Task: estimate the HSE06 result for a Ga-on-Ge substitution neighboring the H interstitial (Ga(Ge)–H(i)) in rutile germania (space group P4_2/mnm).
Answer: binding energy (positive if they attract) (Fermi level at the valence band's top) 0.37 eV, binding energy (positive if they attract) (Fermi level at mid-gap) 0.60 eV, binding energy (positive if they attract) (Fermi level at the conduction band's bottom) 0.60 eV and binding energy (positive if they attract) (between neutral defects) 4.11 eV